{"compound": "monoclinic NbSe3(10-1) deposited on hexagonal Mg(10-10)", "method": "r²SCAN+rVV10", "work of separation per unit area [J/m2]": 0.955, "shortest interatomic distance across the interface [angstrom]": 2.49, "work function difference (NbSe3 minus Mg) [eV]": 1.11}
{"compound": "ordered Hf0.5Zr0.5S0.75Se1.25", "space_group": "P3m1", "system": "-1.5% biaxial strain in the (0001) plane", "method": "r²SCAN+D3(BJ)", "unit-cell edge length a [angstrom]": 3.668, "c [angstrom]": 24.44, "crystallographic density D_x [g/cm³]": 6.010, "average nearest-neighbor distance [angstrom]": 2.603, "shortest Hf–X distance (X in the first shell) [angstrom]": 2.536, "longest Hf–X distance (X = first-shell neighbor) [angstrom]": 2.662}
{"compound": "rock-salt yttrium nitride", "space_group": "Fm-3m", "method": "DFT (LDA)", "polycrystalline longitudinal sound velocity [km s⁻¹]": 7.669, "polycrystalline shear wave velocity [km s⁻¹]": 4.693, "elastic Debye temperature θ_D [K]": 639.0}
{"compound": "SrIrGa6", "space_group": "P4/mmm", "method": "DFT (r2SCAN)", "shear elastic modulus [GPa]": 35.1, "Young's modulus E [GPa]": 91.9, "Poisson's ratio": 0.31, "crystallographic density D_x [g/cm³]": 7.53, "bulk modulus [GPa]": 81.0, "universal elastic anisotropy (A_U)": 0.10}
{"compound": "BaPtCl6 (barium hexachloroplatinate)", "space_group": "C2/c", "system": "Cl vacancy, site 8f at 0.02 0.19 0.95", "method": "r²SCAN+rVV10 with HSE06 band edges", "(+/0) CTL above the VBM [eV]": 1.10, "(+/0) CTL below the CBM [eV]": 2.00, "(0/-) CTL above the VBM [eV]": 2.62, "(0/-) CTL below the CBM [eV]": 0.48}
{"compound": "CuMg14CoO16", "space_group": "Pmmm", "method": "r²SCAN+U", "CBM effective mass [m₀]": 4.20}
{"compound": "tetragonal CuAlSe2(110) on a cubic ZnSe(110) substrate", "method": "r²SCAN+rVV10 with HSE06 band edges", "band offset VBM(CuAlSe2) − VBM(ZnSe) [eV]": 0.366, "band offset CBM(CuAlSe2) − CBM(ZnSe) [eV]": 0.334}
{"compound": "Sr4Pt3Ge", "space_group": "Pmm2", "method": "DFT (r2SCAN)", "400–700 nm absorption cross section per volume of a sphere in water in the small-particle limit [μm²/μm³]": 18, "700–1350 nm absorption cross section per volume of a sphere in water in the small-particle limit [μm²/μm³]": 7.0}